Calculated properties

Ti2CoNi3Al6 intermetallic in I4mm, No. 107
functional: GGA-PBEsol
compression modulus: 151 GPa

Sr2B2N3I in P2_1, No. 4
functional: r²SCAN+rVV10
compression modulus: 29 GPa

Hf5MnZn4 intermetallic in P4/mmm, No. 123
functional: r²SCAN
computed E_gap with SO coupling: 0.00 eV

Ba2InGaO5 in Imma, Si on Ga's site
functional: r²SCAN with HSE06 band edges
charge-state transition level (+1/0) under the CBM: 0.02 eV